Calculated properties

formula; space group; theory; result
monoclinic NbTiTa₂B₄; P2/m, no. 10; DFT-PBEsol; "conventional cell volume (Z = 1) 93.84 Å³; volume per atom 11.73 Å³"
Na6PdAu2; Immm; DFT-PBE; "unit cell volume 904.3 Å³; number of atoms in the cell 36"
hexagonal Ga₂Pt₃Yb; P6/mmm, no. 191; DFT-r2SCAN; "cell volume 105.9 Å³; number of atoms in the cell 6"
hexagonal NiFe₃Ti₂; P6₃/mmc, no. 194; DFT-r2SCAN; "volume of the conventional unit cell 156.5 Å³; number of formula units Z 2; volume per atom 13.04 Å³"
orthorhombic In₂TeSe; Ima2, no. 46; DFT-HSE06; "volume of the conventional unit cell 494.8 Å³; number of formula units Z 4"
orthorhombic CaLiN; Pnma, no. 62; DFT-r2SCAN; "cell volume V 169.6 Å³; number of formula units Z 4"
orthorhombic MgCs₂GeCl₆; Amm2, no. 38; DFT-r2SCAN; "cell volume 572.6 Å³; number of atoms in the cell 20"
hexagonal NiCaSr₂Si; P6̄m2, no. 187; DFT-PBEsol; cell volume V (5 atoms) 159.6 Å³
triclinic GaP₃N₆; P1, no. 1; r²SCAN+rVV10; "conventional cell volume 428.0 Å³; number of formula units Z 4"
tetragonal TaS₄; P4/mcc, no. 124; DFT-PBEsol; "cell volume 182.6 Å³; number of atoms in the cell 10"
monoclinic ZrS₂O₈; C2/m, no. 12; rev-vdW-DF2; "conventional cell volume 288.8 Å³; number of formula units Z 2"
Li2HgGeS2Te2; C2; optPBE-vdW; conventional cell volume (16 atoms) 423.6 Å³